r2SCAN meta-GGA predicts that the titanium beryllium germanide Ti₂Be₃Ge (R-3m) has a total magnetic moment per formula unit of 0.00 μB. r2SCAN meta-GGA predicts that intermetallic La₂Pt₂In (P4/mbm) has a total magnetic moment per formula unit of 0.00 μB. DFT-LDA predicts that the tin lead chromium oxide SnPbCr₂O₈ (Immm) (remark: another spin order may be lower) has a total magnetic moment per formula unit of 4.00 μB. r2SCAN+rVV10 gives the cesium lithium zirconium sulfide Cs₂Li₂ZrS₄ (C222) a total magnetic moment per formula unit of 0.00 μB.